First-principles data

Y$_{4}$AsTe$_{3}$ (#65) by r2SCAN+rVV10 → R at λ = 450 nm 22 %, R at λ = 550 nm 20 %, R at λ = 633 nm 21 %, R at λ = 650 nm 24 %